Simulation summary

r²SCAN run on O8 Ti3 Zn2 (space group P63mc) finished: powder d = 2.44 pm/V, largest d with pump and harmonic polarised alike = 4.38 pm/V, Miller ratio = 0.032 pm/V
B3LYP run on chalcopyrite manganese germanium diarsenide finished: formation energy = -0.26 eV per atom
r²SCAN run on Ag3 Hg2 In3 Te8 (space group P-4) finished: calculated widest gap near the Fermi level = 0.234 eV, calculated gap between filled and empty levels = 0.234 eV
r2SCAN+rVV10 with HSE06 band edges run on Pt(110) (Fm-3m) contact on BeS(110) (F-43m) (remark: this method failed a lab check: a barrier's change between two metals on one substrate) finished: electron barrier = 2.12 eV, hole barrier = 1.96 eV
HSE run on Ag2 Ga2 Se1 Te3 (space group C2), fluorine incorporated on the tellurium sublattice (F_Te), site 2a at 0 0.71 0 finished: transition level above valence band (+1/-1) = 0.86 eV, transition level below conduction band (+1/-1) = 0.40 eV
r²SCAN run on In2 Pd8 Zn1 (space group C2/m) finished: states at the Fermi level = 0.35 per eV per atom
rev-vdW-DF2 run on Au3 Ni1 (space group P4/mmm), -4.5% biaxial strain in the (001) plane, other dimensions held finished: density of states within about 0.2 eV of the Fermi level = 0.491 states/eV per atom, mean Fermi velocity = 6.070 10⁵ m/s
r2SCAN+U+rVV10 run on Cl8 Fe2 Ir1 (space group Cm) finished: electron density of states mass = 15 m_e, effective density of conduction states at 300 K = 1.5e+21 per cm³, distance to the next conduction band of its spin = 0.10 eV, hole mass = 34 m_e, hole density of states mass = 12 m_e, effective density of valence states at 300 K = 9.9e+20 per cm³
r2SCAN+rVV10 run on At4 Li2 Zn1 (space group I-42m) finished: mean Bader basin volume (Li) = 4.2 Å³, mean Bader basin volume (Zn) = 17.3 Å³, mean Bader basin volume (At) = 58.5 Å³
r²SCAN run on Sc2Pt3Sn (space group P-3m1) finished: field gradient Vzz (Sn) = -0.63 ×10²¹ V/m², field gradient's asymmetry (Sn) = 0.00
r²SCAN run on Y3Si2 (space group P4/mbm) finished: log moment slope with log volume = 0.68, hydrostatic bulk modulus = 78.8 GPa
HSE06 + SOC run on KHC3O2 (space group P21/c), p-type carriers (remark: The holes are so heavy that they may hop rather than move in bands, which the calculation assumes) finished: highest power factor over relaxation time (300 K) = 4.5 ×10¹⁰ W/(m K² s), highest power factor over relaxation time (600 K) = 3.5 ×10¹⁰ W/(m K² s), highest power factor over relaxation time (900 K) = 2.6 ×10¹⁰ W/(m K² s)
r²SCAN run on La3Cu3Zn8 (space group Immm) finished: elastic constant (C44) = 24.7 GPa, elastic constant (C55) = 16.5 GPa, elastic constant (C66) = 40.9 GPa
PET-MAD-S 1.6 (machine-learned potential) run on Be4 Mg2 S3 Se3 (space group P3m1) finished: shear modulus (Hill average) = 36.49 GPa, Young's modulus (Hill average) = 93.09 GPa, elastic constant C11 = 121.4 GPa, elastic constant C12 = 43.79 GPa, elastic constant C13 = 33.47 GPa, elastic constant C33 = 159.6 GPa
r2SCAN+rVV10 run on Na1 Se2 Sm1 (space group R-3m), at 300 K finished: cubic forces at classical thermal displacements percent of harmonic = 21, four phonon percent of heat carrying phonons scattering = 12, tunnelling percent of conductivity = 3
HSE run on Mn2 S6 Zr1 (space group P-3m1) finished: calculated band gap = 0.08 eV
GGA-PBEsol run on Cu3Sn (space group I4/mmm) finished: density of states within about 0.2 eV of the Fermi level = 0.237 states/eV per atom
r²SCAN run on Be1 Ge1 N2 (space group Pna21), at 600 K finished: cubic forces at classical thermal displacements percent of harmonic = 16, four phonon percent of heat carrying phonons scattering = 3, tunnelling percent of conductivity = 1
r²SCAN run on Ba4PtO6 (space group R-3c) finished: energy above hull = 0.0 meV/atom, cohesive energy = 5.17 eV/atom, density = 7.25 g/cm³, formation energy with spin-orbit coupling = -2.376 eV/atom
r²SCAN run on Au1 Ba1 Sn2 (space group Cmcm) finished: states at the Fermi level per eV per atom of its element (Ba 5d) = 0.35, states at the Fermi level per eV per atom of its element (Au 5d) = 0.10, states at the Fermi level per eV per atom of its element (Sn 5s) = 0.046, states at the Fermi level per eV per atom of its element (Sn 5p) = 0.37
r²SCAN run on Al1 Sb3 Ti2 (space group P-4m2) finished: interband ε2 (3 eV) = 25, interband ε2 (5 eV) = 14
r2SCAN+rVV10 run on Cu2 S5 Si2 (space group Cmc21) finished: bulk modulus = 63 GPa
r²SCAN run on Ga1 O8 Sr4 Ta1 (space group Cmmm) finished: electron density of states mass = 1.5 m_e, effective density of conduction states at 300 K = 4.4e+19 per cm³, distance to the next conduction band = 0.32 eV, hole mass = 1.9 m_e, hole density of states mass = 3.0 m_e, effective density of valence states at 300 K = 1.3e+20 per cm³
r2SCAN+rVV10 run on amorphous Sn13Sb6Ge5Se76 (remark: a learned potential made the glass; this method failed its lab check; its conductivities tend to be low) finished: Allen-Feldman thermal conductivity at 300 K = 0.140 W/(m K), thermal diffusivity at 300 K = 0.107 mm²/s
r²SCAN run on SrCaZn2F8 (space group I-4) finished: field gradient Vzz (Sr) = -2.06 ×10²¹ V/m², field gradient's asymmetry (Sr) = 0.00, quadrupole coupling size (Sr) = 15.2 MHz, highest NQR line (Sr) = 2.53 MHz, field gradient Vzz (Ca) = -0.44 ×10²¹ V/m², field gradient's asymmetry (Ca) = 0.00
GGA-PBEsol run on Ag2 As2 Cu1 Fe1 O8 (space group P-4) finished: magnetic moment = 0.36 μB per atom
r2SCAN+rVV10 run on RbLiMgBr4 (space group P21/m) finished: energy above hull = 67 meV/atom, cohesive energy = 3.21 eV/atom, density = 3.39 g/cm³
PET-MAD-S 1.6 (machine-learned potential) run on Al1 Pb1 Pd2 (space group P21/c) finished: shear modulus (Hill average) = 31.80 GPa, Young's modulus (Hill average) = 86.04 GPa, Poisson's ratio (Hill average) = 0.353, longitudinal speed of sound in a polycrystal = 3.725 km/s, transverse speed of sound in a polycrystal = 1.775 km/s, elastic Debye temperature = 225.2 K
r2SCAN+rVV10 shifted to the HSE06 gap run on TlPuCl4 (space group C2/c) finished: onset of direct absorption at 1 per μm = 3.47 eV, calculated onset above band gap = 0.04 eV, onset of direct absorption at 10 per μm = 5.91 eV, direct absorption at 589 nm = 0.00 per μm, efficiency of an ideal solar cell 0.5 μm thick by direct absorption = 1.0 %
r²SCAN run on Ge2 In3 La3 Pt1 (space group P-62m) finished: interband ε2 (0.5 eV) = 26, interband ε2 (0.75 eV) = 16, interband ε2 (1 eV) = 23, interband ε2 (1.25 eV) = 30, interband ε2 (1.5 eV) = 28, interband ε2 (2 eV) = 26
r²SCAN run on Hf1 Pd6 Sn1 (space group P4/mmm) finished: interband ε2 (0.5 eV) = 11, interband ε2 (0.75 eV) = 13, interband ε2 (1 eV) = 31, interband ε2 (1.25 eV) = 48, interband ε2 (1.5 eV) = 39, interband ε2 (2 eV) = 27
r²SCAN run on La3 Pt4 Zn4 (space group Immm) finished: elastic constant (C11) = 150 GPa, elastic constant (C12) = 101 GPa, elastic constant (C13) = 73.3 GPa, elastic constant (C22) = 123 GPa, elastic constant (C23) = 71.3 GPa, elastic constant (C33) = 158 GPa